Crystal	Symmetry	Method	Result
CaCdAsCl	R-3m	rVV10	cell volume V (hexagonal axes, 24 atoms) 605.7 Å³
BaMnPbBi	Imm2	DFT-PBE	cell volume V 528.3 Å³; number of atoms in the cell 16; volume per atom 33.02 Å³
PbCdCa	P-62m, no. 189	DFT-PBEsol	cell volume V 242.7 Å³; number of formula units Z 3
InScLi2O4	I-4m2, no. 119	SevenNet-l3i5 (machine-learned potential)	cell volume V (16 atoms) 174.7 Å³